DFT results

## Sr$_{5}$Sn$_{3}$ (space group I4/mcm), holes
HSE06 + SOC results
Seebeck coefficient α for a doping density of 1e+18/cm³ at 900 K: -69 μV K⁻¹
Seebeck coefficient α for a doping density of 1e+19/cm³ at 900 K: -68 μV K⁻¹
Seebeck coefficient α for a doping density of 1e+20/cm³ at 900 K: -56 μV K⁻¹
Seebeck coefficient α for a doping density of 1e+21/cm³ at 900 K: 42 μV K⁻¹

## Sc$_{3}$SbTe$_{3}$ (space group I4$_{1}$32), at T = 600 K
r2SCAN+rVV10 results
third-order force as a percentage of the second-order force for classical thermal displacements: 28
percentage contribution of four-phonon processes to the scattering of heat-carrying phonons: 11
100 × κ$_{C}$/(κ$_{P}$ + κ$_{C}$): 19